First-principles data

Calculations on Ag1 Cu2 Mo1 in P4/mmm, tetragonal with DFT-PBEsol yield a density of states within about 0.2 eV of the Fermi level of 0.517 states/eV per atom, a mean Fermi velocity of 5.200 10⁵ m/s, a shear modulus (Hill average) of 59.47 GPa, a Young's modulus (Hill average) of 160.5 GPa, an elastic constant C11 of 289.2 GPa and an elastic constant C12 of 120.4 GPa. With DFT-r2SCAN, we obtain for Ge3 Sn1 in P-4m2, tetragonal ((001)-plane biaxial strain: +1%) a density of states within about 0.2 eV of the Fermi level of 0.039 states/eV per atom, an energy relative to the unstrained cell of 1.533 meV/atom and a mean in-plane stress, positive in tension of 1.055 GPa.